DFT results

Formula, Symmetry, Functional, Imaginary part of the dielectric constant due to interband transitions at 0.5 eV, Imaginary part of the dielectric constant due to interband transitions at 0.75 eV, Imaginary part of the dielectric constant due to interband transitions at 1 eV, Imaginary part of the dielectric constant due to interband transitions at 1.25 eV, Imaginary part of the dielectric constant due to interband transitions at 1.5 eV, Imaginary part of the dielectric constant due to interband transitions at 2 eV
orthorhombic Pd₂Rh₂La₅, #64, DFT (r2SCAN), 83, 63, 45, 35, 28, 18